Computed values

r²SCAN gives tetragonal Pd$_4$Ag$_3$Zn (I4/mmm) an energy above hull of 35 meV/atom, a cohesive energy of 3.50 eV/atom, a states at Fermi level of 0.23 per eV per atom, an unenhanced Sommerfeld coefficient of 4.32 mJ/(mol K²) and a density of 10.84 g/cm³.
r²SCAN gives orthorhombic La$_2$SnS$_5$ (Pbam) an isochoric heat capacity (50 K) of 52.0 J/(mol K), an isochoric heat capacity (100 K) of 117.6 J/(mol K), an isochoric heat capacity (200 K) of 170.4 J/(mol K), an isochoric heat capacity (298 K) of 185.6 J/(mol K), an isochoric heat capacity (600 K) of 196.0 J/(mol K) and an isochoric heat capacity (1000 K) of 198.4 J/(mol K).
r2SCAN+rVV10 predicts that CsRhIrSb2 (I-4m2) has an energy above hull of 0.0 meV/atom, a cohesive energy of 4.43 eV/atom, a states at Fermi level of 0.28 per eV per atom, an unenhanced Sommerfeld coefficient of 3.25 mJ/(mol K²), a density of 8.17 g/cm³ and a formation energy with spin-orbit coupling of -0.464 eV/atom.
r²SCAN predicts that Zr3NiIr2Ga2Al (Amm2) has an energy above hull of 9 meV/atom, a cohesive energy of 5.91 eV/atom, a states at Fermi level of 0.42 per eV per atom, an unenhanced Sommerfeld coefficient of 8.91 mJ/(mol K²), a density of 9.76 g/cm³ and a formation energy with spin-orbit coupling of -0.880 eV/atom.